triclinic CuAl₂Se₃S (P1, triclinic) was studied in DFT-r2SCAN, where its magnetisation equals 0.072 T and its spin polarisation at Fermi level equals -89 %. Within r2SCAN+U, trigonal SrMgVF₆ (P-31c, trigonal) is found to have a magnetisation of 0.27 T.